Simulation summary

Crystal & Space group & System & Method & Remark & Result \\
\hline
Mg14ZnAl & Amm2 & - & r2SCAN & - & principal EFG component Vzz at the Zn site 0.73 ×10²¹ V/m²; EFG asymmetry (Zn) 0.68; modulus of the zinc nuclear quadrupole coupling e²Qq/h 2.16 MHz; Zn NQR frequency ν_NQR (highest line) 0.602 MHz; principal EFG component Vzz at the Al site 0.98 ×10²¹ V/m²; EFG asymmetry (Al) 0.22 \\
a-Ta2O5-BaO-La2O3-SiO2 (30.8 mol% BaO, 15.4 mol% SiO2 and 7.7 mol% La2O3, balance Ta2O5) & - & - & r²SCAN+rVV10 & a learned potential made the glass & harmonic heat capacity at 100 K 0.144 kJ/(kg K); harmonic heat capacity at 150 K 0.202 kJ/(kg K); harmonic heat capacity at 200 K 0.246 kJ/(kg K); harmonic heat capacity at 250 K 0.280 kJ/(kg K); harmonic heat capacity at 300 K 0.306 kJ/(kg K); harmonic heat capacity at 400 K 0.341 kJ/(kg K) \\
Pb5SnTe6 & P-3m1 & - & GFN1-xTB (tight binding) & - & lowest optical phonon frequency at Γ (imaginary shown as negative) 35.67 cm^-1 \\
S3Sn2Te & R-3m & - & PBEsol & - & volume per atom 25.5 Å^3/atom \\
Rb2BiMoO4(PO4) & Ibca & (001) surface, ending in 2 O over Mo, from the bulk band edges & r2SCAN & - & surface EA 2.50 eV \\
zinc-blende GaAs & F-43m & Mg on Ga's site next to a vacancy of Ga & r2SCAN & Mg_Ga–v_Ga can rearrange into a lower defect & (3-/2-) defect level above the top of the valence band 0.58 eV; (4-/3-) defect level above the top of the valence band 1.01 eV \\
AsFO4Zr & C2/m & - & r2SCAN & - & shear modulus of elasticity 54.2 GPa; Young's modulus (Y) 142 GPa; ν 0.31; theoretical density 4.55 g/cm³; hydrostatic bulk modulus 118 GPa; AU 1.5 \\
hexagonal BN & - & B vacancy paired with N-site C (V_B–C_N) & HSE06 & C_N–v_B can rearrange into a lower defect; v_B can rearrange into a lower defect & association energy for C_N^0 + V_B^- ⇌ (C_N-V_B)^- (positive = bound) 1.47 eV; association energy for C_N^- + V_B^- ⇌ (C_N-V_B)^2- (positive = bound) 0.38 eV \\